Computed values

Calculations on Nb2RuB2 (space group P4/mnc) (compare: mixture) with LDA against the same mixture relaxed again yield an energy in LDA above the mixture of its competing phases of 32 meV per atom.

With LDA against the same mixture relaxed again, we obtain for Ca3Ir2 (space group R-3, no. 148) (compare: mixture) an energy in LDA above the mixture of its competing phases of 186 meV per atom.